Ag3AuSe2 [I4132], interstitial Ag by HSE06 -> (+1/0) defect level above the top of the valence band 0.89 eV, (+1/0) defect level below the bottom of the conduction band 0.00 eV